According to r²SCAN, Sn<sub>4</sub>MoTi in I4/mcm has a bulk modulus B of 105 GPa.
At the vdW-DF-C09 level, Ag<sub>2</sub>PbS<sub>2</sub> in P-3m1 shows a bulk modulus B of 73 GPa.
At the r2SCAN+rVV10 level, ZrRb<sub>2</sub>F<sub>6</sub> in P-3m1 shows a bulk modulus B of 32 GPa.
According to r2SCAN+rVV10, HgK<sub>2</sub>Se<sub>2</sub> in Ibam (NM calculation) has a bulk modulus B of 23 GPa.
At the GGA-PBEsol level, L21 InCu<sub>2</sub>Ti shows a bulk modulus B of 139 GPa.
In the lab, MoSrO4 (I41/a) shows a bulk modulus of 73 GPa. According to GGA-PBEsol, tetragonal MoSrO<sub>4</sub> has a bulk modulus B of 72 GPa.
At the r²SCAN level, Cs2KBiF6 in Fm-3m shows a bulk modulus B of 33 GPa.
At the EAM (force field) level, AlCu<sub>2</sub>Ag in P-3m1 shows a bulk modulus B of 98 GPa.
According to GGA-PBEsol, Al<sub>2</sub>CuAg in P-6m2 has a bulk modulus B of 114 GPa.
At the r²SCAN level, Rh<sub>6</sub>MgAs<sub>4</sub> in P-6m2 shows a bulk modulus B of 191 GPa.
At the r2SCAN+rVV10 level, Na<sub>8</sub>K<sub>2</sub>O<sub>5</sub> in R-3m shows a bulk modulus B of 21 GPa.
At the GGA-PBEsol level, CdLuGe in P6<sub>3</sub>mc shows a bulk modulus B of 77 GPa.
According to GGA-PBE, Al4Sb3P in P-43m has a bulk modulus B of 56 GPa.
At the GGA-PBEsol level, Cd<sub>4</sub>Te<sub>3</sub>S in Cm shows a bulk modulus B of 45 GPa.
According to r²SCAN, KNi2P in P63/mmc has a bulk modulus B of 64 GPa.
According to r²SCAN, AlCaN in P4/nmm has a bulk modulus B of 88 GPa.